We ran r2SCAN on La2Pt3GeSi4 (space group P-4m2) and found that its R at λ = 450 nm is 47 %, its R at λ = 550 nm is 50 %, its R at λ = 633 nm is 53 % and its R at λ = 650 nm is 53 %. We ran r2SCAN on ordered W0.5Mo0.5CoP2 (space group P-6m2) and found that its R at λ = 450 nm is 49 %, its R at λ = 550 nm is 44 %, its R at λ = 633 nm is 50 % and its R at λ = 650 nm is 51 %. When Pd4AgP (space group C2/c) is calculated with r2SCAN, the R at λ = 450 nm is 48 %, the R at λ = 550 nm is 51 %, the R at λ = 633 nm is 53 % and the R at λ = 650 nm is 53 %. When La2Ir5Ga2 (space group R-3m) is calculated with r2SCAN, the R at λ = 450 nm is 56 %, the R at λ = 550 nm is 60 %, the R at λ = 633 nm is 63 % and the R at λ = 650 nm is 63 %.